With DFT-LDA, we obtain for NiCu2 [P-3m1] a volume of the unit cell of 31.75 Å³, a number of atoms in the cell of 3 and a volume per atom of 10.58 Å³.

With r2SCAN meta-GGA, we obtain for monoclinic UVO5F [C2/m, #12] a cell volume V (64 atoms) of 977.3 Å³.